r²SCAN+U+rVV10 gives Na5MnI8 in Cmmm a magnetisation μ0M of 0.094 T.
r²SCAN gives Cu11Y6O24 in P-1, triclinic a magnetisation μ0M of 0.077 T.
r²SCAN gives CaCu3Rh4O12 in Im-3 a magnetisation μ0M of 0.058 T and an electron spin polarisation at εF of -98 %.
r²SCAN+rVV10 gives C20H40Cl2CoN8O6 in P-1, triclinic a magnetisation μ0M of 0.050 T.
r²SCAN gives CoW in R-3m, rhombohedral a magnetisation μ0M of 0.17 T and an electron spin polarisation at εF of -5 %.
r²SCAN gives Ni9MnCr2 in P4/mmm, tetragonal a magnetisation μ0M of 1.11 T and an electron spin polarisation at εF of 28 %.
r²SCAN gives Sc3Si in P42/n, tetragonal a magnetisation μ0M of 0.17 T and an electron spin polarisation at εF of 3 %.
r²SCAN+U predicts that CrTi3V2P6O24 in R3, rhombohedral has a magnetisation μ0M of 0.11 T.
r²SCAN gives Al4CoMn3 in P4/mmm, tetragonal a magnetisation μ0M of 0.25 T and an electron spin polarisation at εF of -14 %.
r²SCAN predicts that PtCuF6 in P-1, triclinic has a magnetisation μ0M of 0.12 T.
r²SCAN+U predicts that Sn2NpLiBr8 in P2/m, monoclinic has a magnetisation μ0M of 0.11 T.
r²SCAN+U gives SnCr2MnO6 in R3, rhombohedral a magnetisation μ0M of 0.11 T.
r²SCAN+U predicts that K2MnSi3O8 in P1 has a magnetisation μ0M of 0.28 T.
r²SCAN predicts that uranium arsenide in R-3m, rhombohedral has a magnetisation μ0M of 0.64 T and an electron spin polarisation at εF of 60 %.
r²SCAN gives Ir5AgS8 in F-43m, cubic a magnetisation μ0M of 0.093 T and an electron spin polarisation at εF of 100 %.
r²SCAN+rVV10 gives TaV2Te6 in C2/m a magnetisation μ0M of 0.17 T and an electron spin polarisation at εF of 26 %.
r²SCAN+U gives UK3Br6 in P21/c, monoclinic a magnetisation μ0M of 0.093 T.
r²SCAN predicts that Al2Fe6B in P-62m, hexagonal has a magnetisation μ0M of 1.63 T and an electron spin polarisation at εF of -67 %.
r²SCAN predicts that TcKCsO4 in P21/m, monoclinic has a magnetisation μ0M of 0.074 T.
r²SCAN gives Ag2YLa in P4/mmm, tetragonal a magnetisation μ0M of 0.013 T and an electron spin polarisation at εF of 10 %.
r²SCAN predicts that Ni14RhZn in Amm2 has a magnetisation μ0M of 0.68 T and an electron spin polarisation at εF of -72 %.
r²SCAN+U predicts that VZnFrP6O18 in P1, triclinic has a magnetisation μ0M of 0.058 T.
r²SCAN predicts that MoTi in Cmmm, orthorhombic has a magnetisation μ0M of 0.16 T and an electron spin polarisation at εF of 15 %.
r²SCAN gives BiCu2RuO6 in C2/c a magnetisation μ0M of 0.092 T and an electron spin polarisation at εF of 100 %.
r²SCAN+U predicts that M-type hexaferrite SrFe12O19 has a magnetisation μ0M of 0.67 T. As measured, it has a saturation magnetisation of 0.465 T (M-type hexagonal ferrite, 293 K).
r²SCAN predicts that NiFe3Si in P213, cubic has a magnetisation μ0M of 1.75 T and an electron spin polarisation at εF of -63 %.
r²SCAN predicts that Ni15NbSb4 in P4/mmm, tetragonal has a magnetisation μ0M of 0.10 T and an electron spin polarisation at εF of 5 %.
r²SCAN predicts that Mn3CrV4 in P4/mmm, tetragonal has a magnetisation μ0M of 0.12 T and an electron spin polarisation at εF of -32 %.
r²SCAN+rVV10 predicts that Cr2GaMnTe6 in R3, rhombohedral has a magnetisation μ0M of 0.45 T and an electron spin polarisation at εF of 99 %.
r²SCAN gives NiRh4CuAl2 in P4/mmm a magnetisation μ0M of 0.27 T and an electron spin polarisation at εF of -8 %.
r²SCAN predicts that Sc2As in P-62m, hexagonal has a magnetisation μ0M of 0.20 T and an electron spin polarisation at εF of 13 %.
r²SCAN gives PtNi4V in P21/m, monoclinic a magnetisation μ0M of 0.22 T and an electron spin polarisation at εF of -32 %.